Calculated properties

Si0.90625Sn0.09375/Si0.40625Ge0.59375 on Si0.5Ge0.5(001); HSE06 + spin-orbit coupling; computed first layer's gap: 0.839 eV; computed second layer's gap: 0.955 eV
In0.25Al0.75N/GaN on GaN(0001); HSE06 + spin-orbit coupling; computed first layer's gap: 3.569 eV; computed second layer's gap: 3.223 eV